crystal  symmetry  functional  result
Li3Ce2USe6  C2/m  r2SCAN  cohesive energy 4.59 eV/atom; density 5.56 g cm⁻³; ΔE_f with SOC -1.799 eV/atom
monoclinic F1 N2 Rb2  C2/m, monoclinic  r2SCAN  cohesive energy 3.63 eV/atom; density 3.31 g cm⁻³
lacunar spinel GaNb4Se8  -  r2SCAN  cohesive energy 4.72 eV/atom; density 6.17 g cm⁻³
tetragonal Ag1 Ca2 Sr1  P4/mmm, tetragonal  r2SCAN  cohesive energy 2.33 eV/atom; density 3.15 g cm⁻³
SnHgS2  P3m1  AFQMC  cohesive energy 2.827 eV/atom